Compound, Symmetry, Method, Result
Rb2Cu2VTe4, C222, r²SCAN+rVV10, unit cell volume 536.6 Å³; number of atoms in the cell 18; volume per atom 29.81 Å³
CuInIr4O8, "F-43m, #216", DFT-PBE, unit cell volume 705.0 Å³; number of atoms in the cell 56
Li4OBr2, "I4/mmm, #139", r²SCAN+D3(BJ)-ATM, unit cell volume (14 atoms) 205.1 Å³
AgIn5, "Cmmm, #65", DFT-PBEsol, unit cell volume 282.6 Å³; number of atoms in the cell 12; volume per atom 23.55 Å³
Ge2OsS2, P21/c, DFT (r2SCAN), unit cell volume (10 atoms) 172.4 Å³
NiCu2Al4, "Cmmm, #65", HSEsol, unit cell volume (14 atoms) 189.3 Å³
CuRh4Ti5, "P4/mmm, #123", DFT (LDA), unit cell volume (10 atoms) 140.6 Å³; volume per atom 14.06 Å³
TlAuS, "Cmce, #64", DFT (r2SCAN), unit cell volume 624.7 Å³; number of atoms in the cell 24; volume per atom 26.03 Å³
ScCu2GaO4, "P-3m1, #164", DFT (r2SCAN), unit cell volume 94.46 Å³; number of formula units Z 1
Ni4GeSi3, Pmm2, WC, unit cell volume 94.39 Å³; number of atoms in the cell 8; volume per atom 11.80 Å³
CuHg2AlTe4, I-42m, hybrid DFT (HSE06), unit cell volume 500.0 Å³; number of formula units Z 2; volume per atom 31.25 Å³
YCo2Ge2, "I4/mmm, #139", DFT-PBEsol, unit cell volume 152.5 Å³; number of formula units Z 2
ScNbH4, "P4/mmm, #123", DFT (r2SCAN), unit cell volume (Z = 1) 49.86 Å³; volume per atom 8.310 Å³
BaCdAu2Ga, "I-4m2, #119", HSE12, unit cell volume (Z = 2) 249.7 Å³
IrRhAl4, "C2/m, #12", HISS, unit cell volume 165.1 Å³; number of atoms in the cell 12
PdPt2NiSi2, R-3m, DFT (LDA), "unit cell volume (hexagonal axes, 18 atoms) 261.8 Å³"
cerussite (PbCO3), Pnma, BEEF-vdW, unit cell volume 288.4 Å³; number of formula units Z 4; volume per atom 14.42 Å³
Mg2In3CrS8, R-3m, DFT (r2SCAN), "unit cell volume (hexagonal axes, 42 atoms) 906.4 Å³"
CdHgBe2Te4, "P3m1, #156", PET-OMat-S (machine-learned potential), unit cell volume 234.1 Å³; number of formula units Z 1
Ni3Fe, "R-3m, #166", DFT (r2SCAN), unit cell volume (hexagonal axes) 130.2 Å³; number of formula units Z 3
SrPtAu4, "P-6m2, #187", TM, unit cell volume (6 atoms) 121.9 Å³
LiYAuGa, "F-43m, #216", DFT (r2SCAN), unit cell volume 313.5 Å³; number of atoms in the cell 16
La2CoNiS6, R-3, hybrid DFT (HSE06), "unit cell volume (hexagonal axes, Z = 3) 557.4 Å³"
Sc8Ag4Zn3Cd, "Fmm2, #42", PET-OMat-S (machine-learned potential), unit cell volume 1282 Å³; number of atoms in the cell 64